Crystal; Space group; Functional; Remark; Result
Sr2Cu2S3; C2/m; HSE06+SOC; -; intrinsic thermopower along the second most conductive direction at 900 K -1052 μV K⁻¹
HfPdSi; Pnma; r2SCAN+SOC; The undoped crystal's own electrons and holes change the coefficient by 10 μV/K or more up to 10²⁰ per cm³ at 300 K, up to 10²¹ at 600 K and up to 10²¹ at 900 K, and the second set's often at heavier doping and lower temperature too. Those values, of which some even have their sign reversed, hang on the overlap, and on giving electrons and holes the same relaxation time. HSE06 gives these bands no gap; "Seebeck coefficient along c at zero doping and T = 300 K -6 μV K⁻¹; Seebeck coefficient along c at zero doping and T = 600 K -16 μV K⁻¹; Seebeck coefficient along c at zero doping and T = 900 K -39 μV K⁻¹"
Si2Te3S; Cm; HSE06+SOC; -; "thermopower S (undoped, best-conducting direction, 900 K) -528 μV K⁻¹; intrinsic thermopower along the second most conductive direction at 900 K -537 μV K⁻¹; intrinsic Seebeck coefficient along the least conductive principal axis at 900 K -207 μV K⁻¹"
Ba3Hf2Se7; I4/mmm; HSE06+SOC; -; "Seebeck coefficient Sa of the undoped material at 600 K -697 μV K⁻¹; Seebeck coefficient Sa of the undoped material at 900 K -483 μV K⁻¹; Seebeck coefficient along c at zero doping and T = 600 K 995 μV K⁻¹; Seebeck coefficient along c at zero doping and T = 900 K 746 μV K⁻¹"